Rb2TeSe2 (#44) by r²SCAN+rVV10 -> Se 4p orbital occupancy per atom 4.9, centroid of the occupied Se 4p PDOS (E_VBM = 0) -2.07 eV
VTiScN3 (#44), double counting: fixed, bands: r2scan, kelvin: 600 by r²SCAN+DMFT at 600 K with a fixed double counting -> DMFT magnetic-ion character of the band-edge states (lesser of the two edge values, 0 if there is no gap or a broad band defines it) 0.00 %
amorphous Hf78Y15Zr7 oxide by r²SCAN+rVV10 (remark: a learned potential made the glass) -> density d 8.34 g/cm3
Ga6IrSr (#123) by r2SCAN -> Sr-4d N(EF) per eV per Sr atom 0.30, Ir-5d N(EF) per eV per Ir atom 0.37, Ga-4s N(EF) per eV per Ga atom 0.035, Ga-4p N(EF) per eV per Ga atom 0.28
orthorhombic lanthanum ferrite by r²SCAN+U -> single-axis rms displacement u_rms (La, 0 K) 0.034 angstrom, single-axis rms displacement u_rms (Fe, 0 K) 0.037 angstrom, single-axis rms displacement u_rms (O, 0 K) 0.058 angstrom
PdKCsH4 (#119) by HSE06 -> calculated smallest direct gap 3.72 eV, calculated Eg^SOC 3.62 eV
V3B2 (P4/mbm), (101) surface, 5.3 Å film by r2SCAN -> surface energy γ 4.05 J/m²
C14H12Fe2N2O6 (#14) by r²SCAN+rVV10 -> average Bader charge of N -0.88 e, average Bader charge of H 0.05 e, average Bader charge of Fe 0.92 e, average Bader charge of C 0.47 e, average Bader charge of O -1.21 e
Ga2YBO6 (#15), free holes by HSE06 + SOC -> Seebeck coefficient α for a doping density of 1e+18/cm³ at 900 K 832 uV/K, Seebeck coefficient α for a doping density of 1e+19/cm³ at 900 K 634 uV/K, Seebeck coefficient α for a doping density of 1e+20/cm³ at 900 K 436 uV/K, Seebeck coefficient α for a doping density of 1e+21/cm³ at 900 K 242 uV/K
AlNa3S3 (#14) by r2SCAN -> Pugh's ductility index (B/G) 2.38, longitudinal elastic wave velocity (vl) 4.71 km s⁻¹, transverse acoustic velocity 2.45 km s⁻¹, average elastic wave velocity vm 2.74 km s⁻¹, T_Debye 290 K, lower limit of lattice thermal conductivity 0.68 W/m·K
FeCO7S (#2) by r²SCAN+U+rVV10 -> shear elastic modulus 16.0 GPa, Young's modulus 40.0 GPa, Poisson's ratio 0.25, ρ_calc 2.85 g/cm3, modulus of hydrostatic compression 24.3 GPa, A^U 3.3
alpha-cristobalite silica (#92), (101)-oriented surface, 12.3 Å slab by HSE06 -> surface energy γ 0.62 J/m²; vs measured: SiO2 (phase not stated): mean surface energy 0.2577 J/m² (powder, filler surface in air, sum of dispersion and polar components, gravimetric wetting measurement)
IrRhCaP2 (#12), iridium-193 Mössbauer spectra by r2SCAN -> isomeric shift of iridium referred to Ir metal -0.38 mm/s
P-3m1 SrMg2Sb2(10-11) on P21/c La2SiO5(010) by r²SCAN+rVV10 -> interfacial work of separation 0.82 J/m², shortest interfacial contact distance 2.00 angstrom, interface dipole Δ 0.64 eV
BaNa2GeSSe3 (P1) by PBEsol (remark: doubtful: it relaxed to a cell whose proportions differ from the given one's by over 8%) -> hole effective mass (harmonic mean over directions) 0.955 m₀
PtSi(101) deposited on FeAl6(001) by r²SCAN+rVV10 -> interfacial work of separation 2.75 J/m², shortest interfacial contact distance 2.40 angstrom, contact potential across the interface 0.43 eV
MgK2H3F (#71), (001)-oriented surface, 13.3 Å slab by HISS -> valence band maximum below the vacuum level 4.60 eV
Ti3InN (Pm-3m) by r2SCAN -> shear elastic modulus 68.6 GPa, Young's modulus 179 GPa, Poisson's ratio 0.31, ρ_calc 6.13 g/cm3, modulus of hydrostatic compression 154 GPa, A^U 0.02; vs measured: density 6.15 g/cm³ (cubic, X-ray density)
Na3In(PO4)2 (C2/m) by r2SCAN -> electron effective mass mn* (density of states) 0.54 m₀, Nc at room temperature 9.8e+18 cm^-3, splitting between the lowest and second-lowest conduction bands 3.03 eV, hole effective mass mh* 2.4 m₀, hole DOS effective mass 2.4 m₀, VB effective density of states at room temperature 9.4e+19 cm^-3
Cd2Cs2Se2S (#12) by r²SCAN+rVV10 shifted to the HSE06 gap -> n(0) 2.19, high-frequency dielectric constant 4.81, n(589 nm) 2.35, birefringence in the long-wavelength limit 0.067, birefringence Δn at 589 nm 0.117, photon energy at which the direct absorption coefficient reaches 1 μm⁻¹ 2.49 eV
KIF (I4/mmm) by HSE06 -> calculated energy band gap 1.98 eV
Cu3Y5 (#2) by r2SCAN -> Y-4d N(EF) per eV per Y atom 1.19, Cu-3d N(EF) per eV per Cu atom 0.082
AlBaSiF (#129) by r2SCAN -> volume 21.7 Å3/atom
ordered Mg0.75Zn0.25O (#221), conduction electrons by r²SCAN + SOC -> maximum S²σ/τ at room temperature 2.3 ×10¹⁰ W/(m K² s), maximum S²σ/τ at 600 K 6.4 ×10¹⁰ W/(m K² s), maximum S²σ/τ at 900 K 12 ×10¹⁰ W/(m K² s)